ZrTeS₄ (P2/m) / HSE06+D3 / conventional cell volume (Z = 1) 144.5 Å³
ordered Ge₀.₅Sn₀.₅TiC (I4̄m2) / HSE06 / conventional cell volume (12 atoms) 203.5 Å³
Zr₆PtSb₂ (P6̄2m) / r2SCAN / conventional cell volume 198.2 Å³ / number of formula units Z 1 / volume per atom 22.02 Å³
ScAlN₂ (C2/m) / PBE / conventional cell volume 187.7 Å³ / number of formula units Z 4